r²SCAN gives the calcium copper nickel oxide CaCuNiO4 (Pnma) a unit-cell volume of 276.9 Å³ and a number of atoms in the cell of 28.

r²SCAN gives the lithium thallium iridium oxide LiTl2IrO6 (C2/m) a unit-cell volume (Z = 2) of 239.8 Å³ and a volume per atom of 11.99 Å³.